DFT results

compound & space group & theory & calculated band-gap energy [eV] \\
\hline
Au4AgIn & Cmmm & HSE12s & 0.00 \\
TiWB$_4$ & Immm, #71 & r2SCAN & 0.00 \\